DFT results

| Compound | Symmetry | Method | Result |
|---|---|---|---|
| CuMg8Pd2 | C2/m, monoclinic | r²SCAN | E_above_hull 42 meV/atom; E_coh per atom 2.63 eV atom⁻¹; density of states at the Fermi energy 0.34 per eV per atom; Sommerfeld constant without mass enhancement 8.8 mJ/(mol K²); D_calc 3.81 g/cm^3 |
| GeSe3Si2Y6 | C2/m, monoclinic | r²SCAN | E_above_hull 24 meV/atom; E_coh per atom 5.34 eV atom⁻¹; density of states at the Fermi energy 0.14 per eV per atom; Sommerfeld constant without mass enhancement 4.1 mJ/(mol K²); D_calc 4.98 g/cm^3 |
| AlBInSb3 | Cm, monoclinic | PET-OMAD-S (machine-learned potential) | min. optical phonon freq. at Γ (imag. as negative) 48.28 cm-1; direction-averaged CLTE at 300 K 4.605 ×10⁻⁶ K⁻¹; overall Grueneisen parameter (T = 300 K) 0.565; C_p at 300 K 134.52 J/(mol K); S(298.15 K) 203.64 J/(mol K) |
| CrIr9W2 | P4/mmm, tetragonal | r²SCAN | E_above_hull 16 meV/atom; E_coh per atom 7.27 eV atom⁻¹; density of states at the Fermi energy 0.51 per eV per atom; Sommerfeld constant without mass enhancement 14.3 mJ/(mol K²); D_calc 20.75 g/cm^3; formation energy with SOC -0.307 eV atom⁻¹ |
| Ca2CoO6Rh | P-1, triclinic | r²SCAN | E_above_hull 89 meV/atom; E_coh per atom 5.04 eV atom⁻¹; density of states at the Fermi energy 0.38 per eV per atom; Sommerfeld constant without mass enhancement 9.0 mJ/(mol K²); D_calc 5.27 g/cm^3 |
| Zn2GaAl5 | Cmcm | r²SCAN | E_above_hull 87 meV/atom; E_coh per atom 2.88 eV atom⁻¹; density of states at the Fermi energy 0.33 per eV per atom; Sommerfeld constant without mass enhancement 6.16 mJ/(mol K²); D_calc 4.09 g/cm^3 |
| Sc2IrAu | P4/mmm | r²SCAN | E_above_hull 54 meV/atom; E_coh per atom 5.59 eV atom⁻¹; density of states at the Fermi energy 0.47 per eV per atom; Sommerfeld constant without mass enhancement 4.44 mJ/(mol K²); D_calc 11.11 g/cm^3; formation energy with SOC -0.950 eV atom⁻¹ |
| GaMoF6 | R-3 | r2SCAN+U | vib. entropy (50 K) 11.2 J/(mol K); vib. entropy (100 K) 44.0 J/(mol K); vib. entropy (200 K) 116.8 J/(mol K); vib. entropy (298 K) 176.8 J/(mol K); vib. entropy (600 K) 301.6 J/(mol K); vib. entropy (1000 K) 400.0 J/(mol K) |